DFT results

formula  symmetry  system  experimental value  theory  remark  result
hcp Hf  -  at T = 300 K  thermal conductivity 23 W/(m K) (hexagonal), thermal conductivity 0.223 W/(cm K) (hcp, 323 K)  DFT (r2SCAN)  metallic, and in good metals electrons carry most of the heat; the lattice part leaves out scattering by electrons, so may be too high  carrier thermal conductivity at 300 K according to the Wiedemann–Franz law 26 W/mK; κph ∥ a 18 W/mK; lattice thermal conductivity κl in the b direction 18 W/mK; phonon thermal conductivity parallel to c 18 W/mK
YMgZn  P-62m  -  -  DFT (r2SCAN)  metallic, and in good metals electrons carry most of the heat  carrier thermal conductivity at 300 K according to the Wiedemann–Franz law 16 W/mK; B/G 2.11; longitudinal sound velocity vL 4.68 km s⁻¹; sound velocity vT (shear mode) 2.52 km s⁻¹; average sound speed v_avg 2.82 km s⁻¹; T_Debye 297 K; minimum phonon thermal conductivity 0.68 W/mK
Ga9 La2 Ru5  I4/mmm, No. 139  -  -  DFT (r2SCAN)  metallic, and in good metals electrons carry most of the heat  carrier thermal conductivity at 300 K according to the Wiedemann–Franz law 15 W/mK; B/G 1.78; longitudinal sound velocity vL 5.28 km s⁻¹; sound velocity vT (shear mode) 2.99 km s⁻¹; average sound speed v_avg 3.33 km s⁻¹; T_Debye 388 K; minimum phonon thermal conductivity 0.96 W/mK
As1 Pt1 Y1  P63/mmc, No. 194  -  -  DFT (r2SCAN)  metallic, and in good metals electrons carry most of the heat  carrier thermal conductivity at 300 K according to the Wiedemann–Franz law 17 W/mK; B/G 2.48; longitudinal sound velocity vL 4.36 km s⁻¹; sound velocity vT (shear mode) 2.23 km s⁻¹; average sound speed v_avg 2.50 km s⁻¹; T_Debye 274 K; minimum phonon thermal conductivity 0.66 W/mK